La2Au in R-3m
functional: DFT-PBEsol
unit cell volume (hexagonal axes): 277.2 Å³
number of atoms in the cell: 9

GaMo4S8 in F-43m
functional: HSE06+D3
unit cell volume (Z = 4): 883.0 Å³

TaWC₂ in P4/mmm
functional: DFT-r2SCAN
volume of the unit cell (Z = 1): 42.92 Å³

BaCaZnTe₃ in Cmcm
functional: PET-OMat-S (machine-learned potential)
cell volume: 822.8 Å³
number of formula units Z: 4

TaAu2 in I4/mmm
functional: PET-OMAD-S (machine-learned potential)
volume of the unit cell (6 atoms): 101.2 Å³
volume per atom: 16.86 Å³

SiSb in Fm-3m
functional: DFT-PBE
unit cell volume (8 atoms): 180.3 Å³

VSi₄C₅ in P3m1
functional: DFT-PBEsol
conventional cell volume: 105.5 Å³
number of formula units Z: 1
volume per atom: 10.55 Å³

LaAuSb₂ in P4/nmm
functional: PBEsol, at 300 K with vibrations, on the crystal relaxed again in that
unit cell volume: 205.3 Å³
number of atoms in the cell: 8

MgTiTeO₆ in P3̄1c
functional: DFT-r2SCAN
unit-cell volume (18 atoms): 201.2 Å³

Sc4CNSeS in P2/m
functional: PET-OMAD-S (machine-learned potential)
cell volume (Z = 1): 118.7 Å³

ScMg₁₁Hg in C2/m
functional: DFT-r2SCAN
cell volume V (26 atoms): 586.0 Å³

O3-NaCoO₂ in R3̄m
functional: vdW-DF2
cell volume V (hexagonal axes): 122.4 Å³
number of formula units Z: 3
volume per atom: 10.20 Å³